Simulation summary

DFT (PBE) predicts that rhombohedral InAl2N3 (space group R3, no. 146) has a conventional cell volume (hexagonal axes, 36 atoms) of 443.0 Å³ and a volume per atom of 12.31 Å³.

r2SCAN meta-GGA gives tetragonal RbLi2BN2 (space group I4/mmm, no. 139) a conventional cell volume (12 atoms) of 149.6 Å³.

r2SCAN meta-GGA gives CsSbO2 (space group C2/c) a conventional cell volume (Z = 4) of 385.6 Å³ and a volume per atom of 24.10 Å³.

r2SCAN meta-GGA gives Zn3Cd5Se4Te4 (space group Cm) a conventional cell volume (32 atoms) of 943.7 Å³.

r2SCAN meta-GGA gives trigonal ScGeO3 (space group P-31m, no. 162) a conventional cell volume (10 atoms) of 140.0 Å³ and a volume per atom of 14.00 Å³.

r2SCAN meta-GGA predicts that monoclinic Cs11La13N2Se3S20 (space group Pm, no. 6) has a conventional cell volume of 1552 Å³ and a number of formula units Z of 1.

HSE06 hybrid DFT predicts that tetragonal Hf3ScTi4As4 (space group I4mm, no. 107) has a conventional cell volume (Z = 2) of 413.7 Å³.

MACE-MPA-0 (machine-learned potential) gives tetragonal Sr2MgBN3 (space group P4/mmm, no. 123) a conventional cell volume of 112.8 Å³ and a number of formula units Z of 1.

r2SCAN meta-GGA predicts that YFeAl5 (space group P4/mmm) has a conventional cell volume (7 atoms) of 122.5 Å³ and a volume per atom of 17.50 Å³.

r2SCAN meta-GGA gives tetragonal Ti2CN (space group I41/amd, no. 141) a conventional cell volume of 156.6 Å³ and a number of formula units Z of 4.

PET-MAD-S 1.6 (machine-learned potential) predicts that trigonal Sb3Ga3P2As4 (space group P3m1, no. 156) (remark: doubtful: it relaxed to a cell whose proportions differ from the given one's by over 8%) has a conventional cell volume of 336.4 Å³ and a number of formula units Z of 1.

DFT (PBEsol) gives tetragonal Cu3AlS4 (space group I-42m, no. 121) a conventional cell volume of 280.2 Å³ and a number of atoms in the cell of 16.

HSE06 hybrid DFT gives cubic CsVCl6 (space group F-43m, no. 216) a conventional cell volume (32 atoms) of 1134 Å³ and a volume per atom of 35.45 Å³.

DFT (PBEsol) gives monoclinic BaZrP2 (space group C2/m, no. 12) a conventional cell volume (8 atoms) of 190.8 Å³.

DFT (PBE) gives Nb6Ni7Ga6 (space group P3m1) a conventional cell volume (19 atoms) of 292.4 Å³.

HSE06 hybrid DFT gives cubic Ta7Co (space group Pm-3, no. 200) a conventional cell volume (Z = 1) of 137.3 Å³.